- CsRb2Cl3 in P-3m1: PET-MAD-S 1.6 (machine-learned potential) unit cell volume 229.4 Å³, number of formula units Z 1, volume per atom 38.23 Å³
- MnFe3 in P-6m2: LDA unit cell volume 38.72 Å³, number of formula units Z 1, volume per atom 9.680 Å³
- ordered Ga0.25Al0.25In0.5N in Pmm2: PBE+D3(BJ) unit cell volume 103.4 Å³, number of atoms in the cell 8
- HfZrSb in I4/mmm: r2SCAN unit cell volume (Z = 4) 267.7 Å³
- ordered Zr2.5Ti1.5CoAg3 in I4mm: EAM (force field) unit cell volume 584.4 Å³, number of atoms in the cell 32
- GaAl2P2As in P3m1: optB88-vdW unit cell volume 133.0 Å³, number of formula units Z 1
- CaF2-type nickel disilicide: r2SCAN+rVV10 unit cell volume (12 atoms) 155.2 Å³
- zinc blende boron antimonide: PET-OMat-S (machine-learned potential) unit cell volume 146.7 Å³, number of atoms in the cell 8